Simulation summary

| compound | space group | functional | field gradient Vzz (Mn) [×10²¹ V/m²] | field gradient's asymmetry (Mn) | quadrupole coupling size (Mn) [MHz] | highest NQR line (Mn) [MHz] | field gradient Vzz (Cr) [×10²¹ V/m²] | field gradient's asymmetry (Cr) |
|---|---|---|---|---|---|---|---|---|
| tetragonal MnCrN₂ | I-42d, tetragonal | DFT-r2SCAN | 1.40 | 0.00 | 11.2 | 3.36 | -1.51 | 0.00 |